First-principles data

Calculations on amorphous B58Si25H9C8 at 1.872 g/cm³ with r2SCAN+rVV10 (remark: a learned potential made the glass) yield a phonon heat capacity C<sub>v</sub>(100 K) in the harmonic approximation of 0.250 J g⁻¹ K⁻¹, a phonon heat capacity C<sub>v</sub>(150 K) in the harmonic approximation of 0.459 J g⁻¹ K⁻¹, a phonon heat capacity C<sub>v</sub>(200 K) in the harmonic approximation of 0.658 J g⁻¹ K⁻¹, a phonon heat capacity C<sub>v</sub>(250 K) in the harmonic approximation of 0.834 J g⁻¹ K⁻¹, a phonon heat capacity C<sub>v</sub>(300 K) in the harmonic approximation of 0.980 J g⁻¹ K⁻¹ and a phonon heat capacity C<sub>v</sub>(400 K) in the harmonic approximation of 1.20 J g⁻¹ K⁻¹.